Bi2LaO4Cl in P4/mmm / r2SCAN+D4 / net moment: 0.00 μB/formula unit
BePd3Ca2 in P6_3/mmc / r2SCAN meta-GGA / net magnetic moment: 0.00 μB/formula unit
SrAsCl in Pnma / GGA-PBE / net magnetic moment per formula unit: 0.00 μB
LiSnSbSe3 in P21/c / r2SCAN+rVV10 / net moment per formula unit: 0.00 μB